| Compound | Symmetry | Functional | Result |
|---|---|---|---|
| Ta₅Zr₂TiSi₄ | Cmm2, No. 35 | DFT-LDA | unit-cell volume 384.6 Å³; number of atoms in the cell 24 |
| CaSrS₄ | P2/c, No. 13 | SCAN+rVV10 | conventional cell volume 293.7 Å³; number of formula units Z 2 |
| ZnGa2O4 | Imma | GFN1-xTB (tight binding) | cell volume V (Z = 4) 316.8 Å³ |
| SnBa₂Te₅ | Cm, No. 8 | r²SCAN | cell volume V (Z = 2) 631.8 Å³; volume per atom 39.49 Å³ |
| Cs₂I₄O₁₁ | P2₁, No. 4 | HSE | unit cell volume 681.4 Å³; number of atoms in the cell 34; volume per atom 20.04 Å³ |
| Ni₃CoSc₂ | P6₃/mmc, No. 194 | r²SCAN | unit cell volume (Z = 2) 163.2 Å³ |
| CuNiIr | P3m1, No. 156 | GGA-PBE | unit cell volume 38.26 Å³; number of formula units Z 1 |
| SnMgO₃ | R3c, No. 161 | GGA-PBE | unit cell volume (hexagonal axes, Z = 6) 346.2 Å³ |
| Ga₃PtLa | I4mm, No. 107 | HSE12s | cell volume (Z = 2) 201.5 Å³; volume per atom 20.15 Å³ |
| rhombohedral Sb₂Se₃ | R3̄m, No. 166 | PBE+D3(BJ) | volume of the conventional unit cell (hexagonal axes, Z = 3) 394.3 Å³ |
| Zn₄W₃Hf₃ | Amm2, No. 38 | GGA-PBE | unit cell volume 336.7 Å³; number of formula units Z 2; volume per atom 16.84 Å³ |
| NaCl-type ZnS | - | r²SCAN | unit cell volume 129.7 Å³; number of atoms in the cell 8; volume per atom 16.21 Å³ |
| FeZnRbCsH₆ | P3m1, No. 156 | HSE | conventional cell volume 150.1 Å³; number of formula units Z 1 |
| Zn₆Zr₂Sc | P6/mmm, No. 191 | PET-MAD-S 1.6 (machine-learned potential) | unit cell volume 153.3 Å³; number of formula units Z 1 |
| La3NiO4 | P4/mmm | r²SCAN | unit-cell volume 159.1 Å³; number of atoms in the cell 8 |
| Rh2O3(II)-type In₂O₃ | - | GGA-PBE | conventional cell volume 256.9 Å³; number of formula units Z 4; volume per atom 12.84 Å³ |
| TiIn₂CoO₆ | R3, No. 146 | GGA-PBEsol | cell volume (hexagonal axes) 339.0 Å³; number of formula units Z 3 |
| MgY₂Ge₂ | P4/mbm, No. 127 | GGA-PBE | cell volume (Z = 2) 225.5 Å³; volume per atom 22.55 Å³ |
| SrCO₃ | R3m, No. 160 | r²SCAN | cell volume (hexagonal axes) 192.4 Å³; number of atoms in the cell 15 |
| Ga₂Sb₂S₃Te₃ | Cm, No. 8 | PBE+D3(BJ) | cell volume V 548.1 Å³; number of formula units Z 2 |
| Al₂PAs | P3m1, No. 156 | GFN1-xTB (tight binding) | unit-cell volume 85.79 Å³; number of formula units Z 1; volume per atom 21.45 Å³ |
| NiCoSi₄ | R3̄m, No. 166 | GGA-PBE | cell volume (hexagonal axes) 468.6 Å³; number of formula units Z 6; volume per atom 13.02 Å³ |
| Pd₁₆O | I4̄3m, No. 217 | r²SCAN | unit cell volume (Z = 2) 502.9 Å³ |
| HfMoN | P4/nmm | DFT-LDA | unit cell volume (Z = 2) 75.72 Å³ |